compound & space group & functional & result \\
\hline
tetragonal Ge1 O6 Sn1 V1 & P4$_2$nm & r2SCAN+U & rms displacement along one axis at 298 K (Sn) 0.053 Å; rms displacement along one axis at 298 K (Ge) 0.054 Å; rms displacement along one axis at 298 K (V) 0.056 Å; rms displacement along one axis at 298 K (O) 0.067 Å \\
orthorhombic Ca3 Ga1 P3 & Cmce & DFT (r2SCAN) & rms displacement along one axis at 298 K (Ca) 0.105 Å; rms displacement along one axis at 298 K (Ga) 0.090 Å; rms displacement along one axis at 298 K (P) 0.096 Å \\
monoclinic N5 Y6 & C2/m & DFT (r2SCAN) & rms displacement along one axis at 298 K (Y) 0.060 Å; rms displacement along one axis at 298 K (N) 0.072 Å \\
tetragonal Ca1 N4 Si2 Zn1 & I$\bar{4}$ & DFT (r2SCAN) & rms displacement along one axis at 298 K (Ca) 0.087 Å; rms displacement along one axis at 298 K (Zn) 0.082 Å; rms displacement along one axis at 298 K (Si) 0.058 Å; rms displacement along one axis at 298 K (N) 0.071 Å \\